First-principles data

ilmenite-type NiTiO3 by r2SCAN+U → quadrupole coupling size (Ti) 18.4 MHz, highest NQR line (Ti) 3.95 MHz, field gradient Vzz (O) -3.14 ×10²¹ V/m², field gradient's asymmetry (O) 0.64, quadrupole coupling size (O) 1.94 MHz, highest NQR line (O) 0.546 MHz
Rb2ReF6 (P-3m1) by r2SCAN → mean Bader charge (Rb) 0.93 e, mean Bader charge (Re) 2.51 e, mean Bader charge (F) -0.73 e
orthorhombic Ti6Fe5Ni (Cmmm, no. 65) by r2SCAN → field gradient Vzz (Ni) 0.46 ×10²¹ V/m², field gradient's asymmetry (Ni) 0.84, quadrupole coupling size (Ni) 1.80 MHz, highest NQR line (Ni) 0.998 MHz
Sc4Pt3Sn (R-3m) by r2SCAN → states at Fermi level with spin-orbit coupling 0.55 per eV per atom
tetragonal Ru3Ta3Ni2 (P4mm, no. 99) by PBEsol → density of states within about 0.4 eV of the Fermi level 1.050 states/eV per atom
tetragonal LaRhN (P42/mmc, no. 131) by r2SCAN → mean Bader basin volume (La) 20.3 Å³, mean Bader basin volume (Rh) 22.1 Å³, mean Bader basin volume (N) 11.6 Å³
trigonal HfZrSnO6 (P3m1, no. 156) by TPSS (remark: doubtful: it includes the strain energy of another functional's geometry) → formation energy -2.87 eV per atom
monoclinic Sc8Fe2Au (C2/m, no. 12) by r2SCAN → plasma frequency 1.28 eV, rms Fermi velocity 1.42 ×10⁵ m/s, resistivity times mean free path 47.1 ×10⁻¹⁶ Ω m², lowest plasma frequency 1.10 eV, highest plasma frequency 1.53 eV, resistivity times mean free path along best axis 36.5 ×10⁻¹⁶ Ω m²
monoclinic K2TlPaTe4 (P2/m, no. 10) by r2SCAN+rVV10 → electron mass (along b) 3.7 m_e
tetragonal Y8Al (I4/mmm, no. 139) by r2SCAN → shear modulus 22.2 GPa, Young's modulus 56.3 GPa, Poisson ratio 0.27, density 4.38 g/cm³, hydrostatic bulk modulus 40.3 GPa, universal anisotropy index 1.1
rhombohedral NbS2 (R-3m, no. 166) by r2SCAN+rVV10 → electrons per atom (filled shells, Nb 4d) 4.0, electrons per atom (filled shells, S 3p) 4.4, band centre from the Fermi level (filled shells, S 3p) -3.72 eV
PdRu2O4 (Ima2) by r2SCAN → density 7.80 g/cm³, energy above competing phases 318 meV/atom, cohesive energy 4.71 eV/atom, states at Fermi level 0.39 per eV per atom
tetragonal CsNa2PS4 (I-42m, no. 121) by r2SCAN with spin–orbit coupling → r2SCAN gap with the coupling 3.03 eV
monoclinic RbVBrCl4 (C2/m, no. 12) by r2SCAN+U+rVV10 → mean spins with what they induce (V) 1 μB
wurtzite InSb, Zn(In) defect by HSE06 → transition level above valence band (0/-1) 0.03 eV, transition level below conduction band (0/-1) 0.34 eV [lab value: InSb (F-43m): defect level above the valence band = 0.0091 eV (for Zn, acceptor, In site, far-infrared absorption); InSb (phase not stated): defect level above the valence band = 9.86 meV (for Zn, 4.5 K, acceptor, Fourier transform spectroscopy)]
trigonal La6TiNbBi10 (P-31m, no. 162) by r2SCAN → density of states within about 0.4 eV of the Fermi level 0.505 states/eV per atom
Mo(110)/ThO2(110) interface by r2SCAN+rVV10 (remark: this method failed a lab check: a work of adhesion's change between two substrates) → work of separation 1.47 J/m², work of adhesion (at most twice the metal's surface energy) 1.47 J/m², contact angle 124 degrees
orthorhombic CuInZrSe3 (Cmcm, no. 63) by r2SCAN with spin–orbit coupling (remark: The undoped crystal's own electrons and holes change the coefficient by 10 μV/K or more up to 10¹⁹ per cm³ at 600 K and up to 10²⁰ at 900 K, and the second set's often at heavier doping and lower temperature too. Those values hang on the gap, and on giving electrons and holes the same relaxation time. r2SCAN usually makes a gap too narrow. HSE06 gives these bands a gap of 0.78 eV) → undoped Seebeck coefficient (c, 300 K) 489 μV/K, undoped Seebeck coefficient (c, 600 K) 374 μV/K, undoped Seebeck coefficient (c, 900 K) 303 μV/K
YP5 (P21/m) by r2SCAN → rms displacement along one axis at 0 K (Y) 0.039 Å, rms displacement along one axis at 0 K (P) 0.049 Å
orthorhombic Ge2SnPbC2 (Pmm2, no. 25), 2:2 superlattice by PBEsol (remark: doubtful: the cells may differ in a second way, such as a distortion that only some of them made, so their differences needn't come from the stated change) → density of states within about 0.4 eV of the Fermi level 0.306 states/eV per atom
triclinic AgTiPS5 (P-1, no. 2) by r2SCAN+rVV10 → energy above hull 9 meV/atom, cohesive energy 4.10 eV/atom, density 3.20 g/cm³
hexagonal SrNi6Ge4 (P-6m2, no. 187) by r2SCAN → interband ε2 (0.5 eV) 80, interband ε2 (0.75 eV) 60, interband ε2 (1 eV) 29, interband ε2 (1.25 eV) 21, interband ε2 (1.5 eV) 21, interband ε2 (2 eV) 18
tetragonal Ti3PdZn4 (P4/mmm, no. 123) by r2SCAN → nearest neighbours (Pd–Zn) 2.61 Å, nearest neighbours (Ti–Zn) 2.69 Å
Na3Sn4Cl12 (Im-3) by r2SCAN+rVV10 → interband ε2 (3 eV) 1.3, interband ε2 (5 eV) 1.5